DFT results

compound & symmetry & system & theory & remark & result \\
\hline
HgCd$_3$Te$_4$ (mercury cadmium telluride) & P$\bar{4}$3m, No. 215 & Te vacancy (V$_{\mathrm{Te}}$) & r2SCAN+rVV10 with HSE06 band edges & further charges may be stable & transition level above valence band (+2/0) 0.49 eV; transition level below conduction band (+2/0) 0.63 eV \\
Mg$_2$Al$_2$S$_5$ (magnesium aluminum sulfide) & P$\bar{3}$m1, No. 164 & Al-on-S antisite (Al$_{\mathrm{S}}$), 2d position, fractional coordinates 1/3, 2/3, 0.39 & r2SCAN+rVV10 with HSE06 band edges & further charges may be stable & transition level above valence band (+1/-1) 1.82 eV; transition level below conduction band (+1/-1) 1.12 eV; transition level above valence band (-1/-3) 2.44 eV; transition level below conduction band (-1/-3) 0.49 eV \\
YWB4 & Pbam & Si on B's site, site 4h at 0.21 0.81 0.5 & hybrid DFT (HSE06) & - & transition level above valence band (+1/0) 0.42 eV; transition level below conduction band (+1/0) 0.00 eV \\
MgHgSn$_2$P$_4$ (magnesium mercury tin phosphide) & I$\bar{4}$, No. 82 & Al on the Sn site (Al$_{\mathrm{Sn}}$), 2b site (0, 0, 0.5) & hybrid DFT (HSE06) & - & transition level above valence band (0/-1) 0.03 eV; transition level below conduction band (0/-1) 1.32 eV \\